First-principles data

Formula & Space group & Theory & Result \\
\hline
ScBaCsBr$_6$ & P$\bar{3}$1c & r2SCAN+rVV10 & V$_{zz}$ at the Cs nucleus 1.48 ×10²¹ V/m²; Cs-site field-gradient asymmetry parameter 0.00; modulus of the cesium nuclear quadrupole coupling e²Qq/h 0.122 MHz; highest NQR transition frequency for Cs 0.026 MHz; V$_{zz}$ at the Ba nucleus 5.91 ×10²¹ V/m²; Ba-site field-gradient asymmetry parameter 0.00 \\
Pb$_3$As$_2$Se$_6$ & P$\bar{3}$ & r2SCAN+rVV10 & V$_{zz}$ at the As nucleus -15.6 ×10²¹ V/m²; As-site field-gradient asymmetry parameter 0.00; modulus of the arsenic nuclear quadrupole coupling e²Qq/h 117 MHz; highest NQR transition frequency for As 58.7 MHz; V$_{zz}$ at the Se nucleus 32.6 ×10²¹ V/m²; Se-site field-gradient asymmetry parameter 0.33 \\
MoO$_5$P & Pnma & r2SCAN+U & V$_{zz}$ at the Mo nucleus 15.8 ×10²¹ V/m²; Mo-site field-gradient asymmetry parameter 0.21; modulus of the molybdenum nuclear quadrupole coupling e²Qq/h 8.43 MHz; highest NQR transition frequency for Mo 2.51 MHz; V$_{zz}$ at the P nucleus 1.39 ×10²¹ V/m²; P-site field-gradient asymmetry parameter 0.92 \\
KNaZnTe2 & C2/c & r2SCAN+rVV10 & V$_{zz}$ at the Te nucleus -16.4 ×10²¹ V/m²; Te-site field-gradient asymmetry parameter 0.85 \\
Sc$_3$AsTe & P2$_1$/m & r²SCAN & V$_{zz}$ at the As nucleus 4.72 ×10²¹ V/m²; As-site field-gradient asymmetry parameter 0.28; modulus of the arsenic nuclear quadrupole coupling e²Qq/h 35.5 MHz; highest NQR transition frequency for As 18.0 MHz; V$_{zz}$ at the Te nucleus 11.5 ×10²¹ V/m²; Te-site field-gradient asymmetry parameter 0.43 \\
Np$_2$MnNa$_3$Te$_6$ & C2/m & r2SCAN+rVV10 & V$_{zz}$ at the Mn nucleus 0.09 ×10²¹ V/m²; Mn-site field-gradient asymmetry parameter 0.41; modulus of the manganese nuclear quadrupole coupling e²Qq/h 0.753 MHz; highest NQR transition frequency for Mn 0.219 MHz \\
Rh$_2$NiLu$_3$ & P4/mmm & r²SCAN & V$_{zz}$ at the Ni nucleus 0.22 ×10²¹ V/m²; Ni-site field-gradient asymmetry parameter 0.00; modulus of the nickel nuclear quadrupole coupling e²Qq/h 0.853 MHz; highest NQR transition frequency for Ni 0.426 MHz; V$_{zz}$ at the Rh nucleus 1.13 ×10²¹ V/m²; Rh-site field-gradient asymmetry parameter 0.00 \\
PdRh$_2$Cr & R$\bar{3}$m & r²SCAN & V$_{zz}$ at the Cr nucleus -1.86 ×10²¹ V/m²; Cr-site field-gradient asymmetry parameter 0.81; modulus of the chromium nuclear quadrupole coupling e²Qq/h 6.74 MHz; highest NQR transition frequency for Cr 3.72 MHz; V$_{zz}$ at the Rh nucleus -1.19 ×10²¹ V/m²; Rh-site field-gradient asymmetry parameter 0.66 \\
CoMg$_3$Sc$_4$ & P4/mmm & r²SCAN & V$_{zz}$ at the Co nucleus 0.33 ×10²¹ V/m²; Co-site field-gradient asymmetry parameter 0.00; modulus of the cobalt nuclear quadrupole coupling e²Qq/h 3.38 MHz; highest NQR transition frequency for Co 0.724 MHz \\
Ca2Ni3 & Cmce & r²SCAN & V$_{zz}$ at the Ca nucleus -2.31 ×10²¹ V/m²; Ca-site field-gradient asymmetry parameter 0.64; modulus of the calcium nuclear quadrupole coupling e²Qq/h 2.28 MHz; highest NQR transition frequency for Ca 0.467 MHz \\
GaNa$_2$RbO$_3$ & Cmcm & r²SCAN & V$_{zz}$ at the Rb nucleus -10.9 ×10²¹ V/m²; Rb-site field-gradient asymmetry parameter 0.02; modulus of the rubidium nuclear quadrupole coupling e²Qq/h 35.2 MHz; highest NQR transition frequency for Rb 17.6 MHz; V$_{zz}$ at the Na nucleus 0.95 ×10²¹ V/m²; Na-site field-gradient asymmetry parameter 0.52 \\
Bi2Fe4O9 & Pbam & r2SCAN+U & V$_{zz}$ at the Bi nucleus -55.2 ×10²¹ V/m²; Bi-site field-gradient asymmetry parameter 0.04; modulus of the bismuth nuclear quadrupole coupling e²Qq/h 563 MHz; highest NQR transition frequency for Bi 93.8 MHz \\
Ba2EuCu3O7 & Pmmm & r²SCAN & V$_{zz}$ at the Ba nucleus -10.2 ×10²¹ V/m²; Ba-site field-gradient asymmetry parameter 0.93; modulus of the barium nuclear quadrupole coupling e²Qq/h 58.2 MHz; highest NQR transition frequency for Ba 33.0 MHz \\
Al$_2$NaRbBr$_8$ & R$\bar{3}$ & r2SCAN+rVV10 & V$_{zz}$ at the Rb nucleus -0.55 ×10²¹ V/m²; Rb-site field-gradient asymmetry parameter 0.00; modulus of the rubidium nuclear quadrupole coupling e²Qq/h 1.77 MHz; highest NQR transition frequency for Rb 0.885 MHz; V$_{zz}$ at the Na nucleus -0.082 ×10²¹ V/m²; Na-site field-gradient asymmetry parameter 0.00 \\
ZnGdCsO$_3$ & Cmcm & r²SCAN & V$_{zz}$ at the Cs nucleus 9.11 ×10²¹ V/m²; Cs-site field-gradient asymmetry parameter 0.26; modulus of the cesium nuclear quadrupole coupling e²Qq/h 0.755 MHz; highest NQR transition frequency for Cs 0.161 MHz; V$_{zz}$ at the Gd nucleus 20.0 ×10²¹ V/m²; Gd-site field-gradient asymmetry parameter 0.50 \\
C$_{16}$H$_{13}$NO$_3$ & P$\bar{1}$ & r2SCAN+rVV10 & V$_{zz}$ at the N nucleus -9.07 ×10²¹ V/m²; N-site field-gradient asymmetry parameter 0.17; modulus of the nitrogen nuclear quadrupole coupling e²Qq/h 4.48 MHz; highest NQR transition frequency for N 3.55 MHz \\
Ca3HfZr2N6 & C2/m & r²SCAN & V$_{zz}$ at the Hf nucleus 6.83 ×10²¹ V/m²; Hf-site field-gradient asymmetry parameter 0.05; modulus of the hafnium nuclear quadrupole coupling e²Qq/h 556 MHz; highest NQR transition frequency for Hf 119 MHz; V$_{zz}$ at the Zr nucleus 3.02 ×10²¹ V/m²; Zr-site field-gradient asymmetry parameter 0.04 \\
AuVNb & P$\bar{1}$ & r²SCAN & V$_{zz}$ at the Nb nucleus 3.18 ×10²¹ V/m²; Nb-site field-gradient asymmetry parameter 0.06; modulus of the niobium nuclear quadrupole coupling e²Qq/h 24.6 MHz; highest NQR transition frequency for Nb 4.10 MHz; V$_{zz}$ at the V nucleus -1.73 ×10²¹ V/m²; V-site field-gradient asymmetry parameter 0.41 \\
C$_{22}$H$_{15}$ClN$_2$ & P$\bar{1}$ & r2SCAN+rVV10 & V$_{zz}$ at the Cl nucleus 34.4 ×10²¹ V/m²; Cl-site field-gradient asymmetry parameter 0.14; modulus of the chlorine nuclear quadrupole coupling e²Qq/h 67.9 MHz; highest NQR transition frequency for Cl 34.1 MHz \\
In$_2$IrMg$_3$La$_3$ & P$\bar{6}$2m & r²SCAN & V$_{zz}$ at the La nucleus 10.9 ×10²¹ V/m²; La-site field-gradient asymmetry parameter 0.32; modulus of the lanthanum nuclear quadrupole coupling e²Qq/h 54.4 MHz; highest NQR transition frequency for La 11.5 MHz; V$_{zz}$ at the Mg nucleus 0.27 ×10²¹ V/m² \\
Ni$_2$MgY & Amm2 & r²SCAN & V$_{zz}$ at the Y nucleus -4.42 ×10²¹ V/m²; Y-site field-gradient asymmetry parameter 0.13; V$_{zz}$ at the Mg nucleus 0.53 ×10²¹ V/m²; Mg-site field-gradient asymmetry parameter 0.67; modulus of the magnesium nuclear quadrupole coupling e²Qq/h 2.55 MHz; highest NQR transition frequency for Mg 0.712 MHz \\
Ti2RhPtCu2Al2 & P-4m2 & r²SCAN & V$_{zz}$ at the Al nucleus -0.20 ×10²¹ V/m²; Al-site field-gradient asymmetry parameter 0.75; modulus of the aluminum nuclear quadrupole coupling e²Qq/h 0.707 MHz; highest NQR transition frequency for Al 0.195 MHz \\
NbCs$_5$S$_4$F$_2$ & Amm2 & r2SCAN+rVV10 & V$_{zz}$ at the Nb nucleus 1.63 ×10²¹ V/m²; Nb-site field-gradient asymmetry parameter 0.58; modulus of the niobium nuclear quadrupole coupling e²Qq/h 12.6 MHz; highest NQR transition frequency for Nb 2.04 MHz; V$_{zz}$ at the F nucleus -0.22 ×10²¹ V/m²; F-site field-gradient asymmetry parameter 0.96 \\
InZrHfSc & P4/nmm & r²SCAN & V$_{zz}$ at the In nucleus 6.01 ×10²¹ V/m²; In-site field-gradient asymmetry parameter 0.00; modulus of the indium nuclear quadrupole coupling e²Qq/h 112 MHz; highest NQR transition frequency for In 18.7 MHz \\